DFT results

Ruddlesden-Popper strontium orthotitanate by r²SCAN -> cell volume (Z = 2) 190.3 Å³, volume per atom 13.59 Å³
L12 ZrIr3 by PBE -> cell volume (Z = 1) 62.85 Å³
Ag1 La5 Te8 in I-4, tetragonal by r²SCAN+rVV10 -> cell volume V 892.4 Å³, number of atoms in the cell 28
Li3NbO4 in I4/mmm by HSE06 -> unit cell volume (16 atoms) 142.2 Å³
Co1 Mg2 Ru1 Sb2 in Ibam, orthorhombic by r²SCAN -> cell volume (Z = 4) 452.4 Å³
Ag1 F8 La1 Mg2 in I4/mmm, tetragonal by PET-MAD-S 1.6 (machine-learned potential) -> unit-cell volume (Z = 2) 301.3 Å³
ordered Ba0.5Sr0.5TiO3 in P4mm, tetragonal by PBEsol -> cell volume 122.6 Å³, number of atoms in the cell 10
Al10 Ge2 Rb3 Sr2 in I4/mmm, tetragonal by r²SCAN+rVV10 -> cell volume V (34 atoms) 992.1 Å³, volume per atom 29.18 Å³
Ba2 H6 Zn1 in P-3m1, trigonal by r²SCAN+D4 -> volume of the unit cell 118.3 Å³, number of atoms in the cell 9
Ag3 Pt2 in I4/mmm, tetragonal by EAM (force field) -> unit cell volume (Z = 2) 156.8 Å³
Zr5Ir in Cmmm by PBEsol -> unit cell volume 237.6 Å³, number of formula units Z 2, volume per atom 19.80 Å³
C1 I2 Sc2 in P-3m1, trigonal by r²SCAN+rVV10 -> unit cell volume 115.6 Å³, number of atoms in the cell 5
Ag1 Cd2 Ga1 in R3m, rhombohedral by PET-MAD-S 1.6 (machine-learned potential) -> conventional cell volume (hexagonal axes, Z = 3) 231.8 Å³
Fe2(SeO3)3 (ferric selenite) in P63/m, hexagonal by r²SCAN -> unit cell volume 400.4 Å³, number of atoms in the cell 28, volume per atom 14.30 Å³
Cd6 S3 Se1 Te2 in P3m1, trigonal by Stillinger-Weber (force field) -> conventional cell volume (Z = 1) 337.2 Å³
Ge6Se7S5 in P1 by MACE-MPA-0 (machine-learned potential) (remark: doubtful: it relaxed to a cell whose proportions differ from the given one's by over 8%) -> cell volume (18 atoms) 549.4 Å³
LaEu2UN4 in Fmm2 by r²SCAN -> volume of the conventional unit cell (32 atoms) 530.9 Å³
YScIn2N4 in P2/m by SevenNet-l3i5 (machine-learned potential) -> unit cell volume (8 atoms) 104.9 Å³
BN in F-43m by PET-OMAD-S (machine-learned potential) -> volume of the unit cell 46.83 Å³, number of atoms in the cell 8
F6 Ge1 Mo1 Tl2 in Fm-3m, cubic by r²SCAN+U -> volume of the unit cell 759.2 Å³, number of atoms in the cell 40
Al1 Na1 Se2 in C2, monoclinic by r²SCAN -> volume of the unit cell (16 atoms) 590.3 Å³
Ge1 S6 Sr1 Te1 in P-31c, trigonal by PBE -> conventional cell volume (Z = 2) 461.7 Å³
β-titanium by EAM (force field) -> cell volume V 35.67 Å³, number of atoms in the cell 2, volume per atom 17.84 Å³
half-Heusler ZrCoSb by r²SCAN -> unit cell volume (Z = 4) 223.1 Å³
ordered CsSn0.5Ge0.5FBr2 in Pm, monoclinic by HSE06 -> unit cell volume 324.3 Å³, number of atoms in the cell 10, volume per atom 32.43 Å³
Al3 Ru4 Ti1 in Im-3m, cubic by MACE-MPA-0 (machine-learned potential) -> conventional cell volume (16 atoms) 222.9 Å³
Co2 Ir1 Pt1 Si4 in Pmmm, orthorhombic by PET-OMat-S (machine-learned potential) -> unit cell volume (Z = 1) 100.2 Å³
Ba1 Mg1 O8 S2 in R-3, rhombohedral by PBEsol -> cell volume V (hexagonal axes, 36 atoms) 450.6 Å³
As1 Se4 Tl3 in Pnma, orthorhombic by r²SCAN+rVV10 -> unit cell volume 949.4 Å³, number of formula units Z 4
Cs2 F6 La1 Rb1 in Fm-3m, cubic by PET-MAD-S 1.6 (machine-learned potential) -> cell volume (Z = 4) 971.7 Å³, volume per atom 24.29 Å³
Mn2 Rh2 S5 in R3m, rhombohedral by r²SCAN+rVV10 -> cell volume V (hexagonal axes, Z = 24) 3763 Å³
La1 Pd1 Sn3 in Cmmm, orthorhombic by r²SCAN -> volume of the unit cell (Z = 4) 519.4 Å³